DFT results

Within HSE06+SOC, free holes in triclinic Pb2B2O5 [P1] is found to have a Seebeck coefficient α for a doping density of 1e+18/cm³ at 600 K of 717 uV/K, a Seebeck coefficient α for a doping density of 1e+19/cm³ at 600 K of 519 uV/K, a Seebeck coefficient α for a doping density of 1e+20/cm³ at 600 K of 320 uV/K and a Seebeck coefficient α for a doping density of 1e+21/cm³ at 600 K of 118 uV/K. tetragonal Ir4RhY2Ge3 [P-4m2] was studied in r²SCAN, where its electric field gradient Vzz at Y equals -2.78 ×10²¹ V/m², its quadrupole asymmetry parameter for yttrium equals 0.58 and its quadrupole asymmetry parameter for rhodium equals 0.00. Within r²SCAN, trigonal Ta2Ti3C4 [P-3m1] is found to have a formation energy of -0.91 eV per atom. Within r2SCAN+rVV10, K2ReOBr5 [I4mm] is found to have a computed direct gap Eg^dir of 1.03 eV and a computed energy gap including spin-orbit interaction of 0.93 eV.